Formula  Space group  Functional  Remark  Result
BaTi9C6O6  C2/m  r²SCAN  -  unit cell volume 535.0 Å³; number of atoms in the cell 44; volume per atom 12.16 Å³
ordered W0.75Mo0.25B  Amm2  r²SCAN  -  unit cell volume 165.3 Å³; number of atoms in the cell 16; volume per atom 10.33 Å³
lithium bismuthate  R-3c  PBE  -  conventional cell volume (hexagonal axes) 372.9 Å³; number of formula units Z 6
Hf2Mo2C3N  Pmmm  LDA  -  conventional cell volume 87.17 Å³; number of atoms in the cell 8
calcium carbide  I4/mmm  rev-vdW-DF2  -  unit-cell volume 93.84 Å³; number of formula units Z 2
Ca3Al2P4  C2/c  r²SCAN  -  unit cell volume 801.4 Å³; number of formula units Z 4
cadmium selenide  C2/m  PET-OMAD-S (machine-learned potential)  -  conventional cell volume 89.25 Å³; number of atoms in the cell 4
HfTiTe2  P-62m  r2SCAN+rVV10+SOC  -  cell volume 266.6 Å³; number of atoms in the cell 12
TiCoNi2Ge2  P4mm  r²SCAN  doubtful  unit cell volume (6 atoms) 79.63 Å³
Ce2O3  P-3m1  HSE06  -  volume of the unit cell (5 atoms) 78.85 Å³; volume per atom 15.77 Å³
V2SiAs  P-6m2  r²SCAN  -  conventional cell volume 60.52 Å³; number of formula units Z 1; volume per atom 15.13 Å³
lutetium sulfide  R-3c  PBEsol  -  unit cell volume (hexagonal axes) 693.7 Å³; number of formula units Z 6; volume per atom 23.12 Å³
TiMoN2  P63/mmc  r²SCAN  -  unit cell volume 77.84 Å³; number of formula units Z 2
GeSi3  P2/m  HSE06  -  conventional cell volume 165.8 Å³; number of formula units Z 2
La2Mn7As4  Pmn21  PBE  -  unit-cell volume 433.9 Å³; number of formula units Z 2
Sn5SiC4  Cm  CHGNet 0.3.0 (machine-learned potential)  -  unit cell volume 374.2 Å³; number of atoms in the cell 20; volume per atom 18.71 Å³
TaPd6Sn  P4/mmm  BEEF-vdW  -  volume of the unit cell 130.9 Å³; number of atoms in the cell 8; volume per atom 16.36 Å³
CuCo2O3(OH)  P21/m  r²SCAN  -  unit cell volume (32 atoms) 280.3 Å³
KLi2Sb  Pmmn  HSE06  -  volume of the unit cell (Z = 2) 219.8 Å³
AgAl2O2(PO4)  C2/c  r²SCAN  -  conventional cell volume 477.2 Å³; number of atoms in the cell 40
GdPt  Pnma  PBE  -  unit cell volume (Z = 4) 183.9 Å³
ZnNiCd2F8  Immm  PET-OMat-S (machine-learned potential)  -  unit cell volume 334.1 Å³; number of formula units Z 2
ordered MgS0.5Se0.25Te0.25  R3m  r²SCAN  -  unit cell volume (hexagonal axes) 626.4 Å³; number of atoms in the cell 24; volume per atom 26.10 Å³
SrCa2PdAl3Ge2  Amm2  LDA  -  cell volume V 363.5 Å³; number of formula units Z 2
AgInSn2  P4/mmm  HSE06  -  conventional cell volume 98.74 Å³; number of formula units Z 1; volume per atom 24.69 Å³
Ge5Si  I-4m2  GFN1-xTB (tight binding)  -  cell volume V (12 atoms) 287.2 Å³
Cu2InAlO4  P2/m  PBE  -  unit cell volume (8 atoms) 98.62 Å³
HfV2O4(OH)2  Pnma  r2SCAN+U  -  unit cell volume (Z = 4) 448.4 Å³
Sc2SbO2  I4/mmm  MS-B86bl  -  unit-cell volume 170.1 Å³; number of atoms in the cell 10
titanium dioxide(B)  C2/m  PBE  -  volume of the conventional unit cell (24 atoms) 293.3 Å³
α-tungsten  -  PBEsol  -  volume of the conventional unit cell 31.32 Å³; number of atoms in the cell 2; volume per atom 15.66 Å³
PbHg6Te7  R3m  PBEsol  -  conventional cell volume (hexagonal axes) 1522 Å³; number of atoms in the cell 42; volume per atom 36.24 Å³